First-principles data

orthorhombic RbAc2CuS4 [Cmcm] by r2SCAN+rVV10 -> calculated smallest valence-to-conduction band separation at the same k-point 1.48 eV, calculated band gap including spin-orbit coupling 1.41 eV
monoclinic LaGeO3Cl [C2/m] by hybrid DFT (HSE06) -> calculated smallest valence-to-conduction band separation at the same k-point 6.05 eV, calculated band gap including spin-orbit coupling 5.78 eV